When a Ru interstitial in monoclinic WO3 (space group P21/c, No. 14) is calculated with r2SCAN with HSE06 band edges (remark: further charges may be stable), the zero phonon line (hole capture at charge +3) is 1.98 eV, the relaxation energy (hole capture at charge +3) is 0.82 eV, the mean phonon energy (hole capture at charge +3) is 70 meV, the lower bound on the Huang Rhys factor (hole capture at charge +3) is 11.8, the classical barrier to nonradiative capture (hole capture at charge +3) is 0.41 eV and the emission peak if radiative (hole capture at charge +3) is 1.16 eV.
When a F vacancy in trigonal SrMgZnF6 (space group P-31c, No. 163) is calculated with r2SCAN with HSE06 band edges (remark: further charges may be stable), the zero phonon line (hole capture at charge -1) is 5.81 eV, the relaxation energy (hole capture at charge -1) is 2.40 eV, the mean phonon energy (hole capture at charge -1) is 33 meV, the lower bound on the Huang Rhys factor (hole capture at charge -1) is 71.8, the classical barrier to nonradiative capture (hole capture at charge -1) is 1.22 eV and the emission peak if radiative (hole capture at charge -1) is 3.41 eV.
We ran r2SCAN+rVV10 with HSE06 band edges on F incorporated on the Te sublattice in tetragonal HgBeTe2 (space group I-42d, No. 122) and found that its zero phonon line (hole capture at charge 0) is 1.10 eV, its mean phonon energy (hole capture at charge 0) is 13 meV and its classical barrier to nonradiative capture (hole capture at charge 0) is 0.04 eV.
We ran r2SCAN with HSE06 band edges on Si incorporated on the B sublattice in tetragonal CuBS2 (space group I-42d, No. 122) and found that its zero phonon line (hole capture at charge -1) is 2.30 eV, its relaxation energy (hole capture at charge -1) is 0.52 eV, its emission peak if radiative (hole capture at charge -1) is 1.78 eV and its emission width at 300 K (hole capture at charge -1) is 0.40 eV.